Computed values

Nb4CoRh3 (Fmm2)
functional: PBEsol+DMFT
electronic heat capacity coefficient γ: 24.984 mJ/(mol K²)

cubic ZrCo4Al (F-43m)
functional: r²SCAN
energy above hull: 79 meV/atom
cohesive energy: 4.96 eV/atom
states at Fermi level: 1.18 per eV per atom
unenhanced Sommerfeld coefficient: 16.68 mJ/(mol K²)
density: 7.52 g/cm³